DFT results

Crystal & Space group & Functional & Remark & Result \\
\hline
Ga$_{2}$BeGeN$_{4}$ & Pmn2$_{1}$ & r2SCAN & - & cell volume (Z = 2) 164.3 Å³ \\
FeCo$_{2}$Nb & P4/mmm & r2SCAN & not the ground state; doubtful: it relaxed to a cell whose proportions differ from the given one's by over 8% & volume of the conventional unit cell 52.04 Å³; number of atoms in the cell 4 \\
Ni$_{2}$MnSc$_{3}$ & P4/mmm & r2SCAN & - & unit cell volume 100.9 Å³; number of atoms in the cell 6 \\
Be$_{2}$Cd$_{2}$SSe$_{3}$ & P3m1 & LAK & - & unit cell volume (8 atoms) 183.1 Å³ \\
V$_{3}$Si$_{2}$C$_{2}$N$_{3}$ & R3m & PBEsol & - & unit cell volume (hexagonal axes) 256.8 Å³; number of atoms in the cell 30; volume per atom 8.561 Å³ \\
AlTi$_{2}$LaC & P4/mmm & PBEsol & - & cell volume (5 atoms) 92.02 Å³ \\
TaGe2 & Pnma & PBEsol & - & cell volume 199.0 Å³; number of formula units Z 4; volume per atom 16.58 Å³ \\
Ca3BiO3Cl3 & Pnma & r2SCAN & - & volume of the unit cell (40 atoms) 797.2 Å³ \\
AuBaO$_{2}$ & C2/m & MACE-MPA-0 (machine-learned potential) & - & conventional cell volume 191.4 Å³; number of formula units Z 2 \\
rhombohedral Li2RbSbI6 & R-3 & r²SCAN+rVV10 & - & volume of the conventional unit cell (hexagonal axes, 30 atoms) 1239 Å³; volume per atom 41.29 Å³ \\
Y$_{7}$RbTe$_{20}$ & C2/c & r²SCAN+rVV10 & - & unit-cell volume 3552 Å³; number of formula units Z 4; volume per atom 31.71 Å³ \\
HgTe & F$\bar{4}$3m & PET-MAD-S 1.6 (machine-learned potential) & - & volume of the conventional unit cell (Z = 4) 284.8 Å³; volume per atom 35.60 Å³ \\